BaSrCrRuO6 in F-43m; r²SCANh; r²SCANh bandgap E_g 1.77 eV; difference between the direct and fundamental band gaps (r2SCANh) 0.14 eV